Crystal & Space group & Theory & Elastic constant (C11) [GPa] & Elastic constant (C12) [GPa] & Elastic constant (C13) [GPa] & Elastic constant (C33) [GPa] & Elastic constant (C44) [GPa] \\
\hline
I₆OSr₄ & P6₃mc & r2SCAN+rVV10 and r2SCAN & 48.5 & 21.6 & 18.6 & 46.9 & 12.4 \\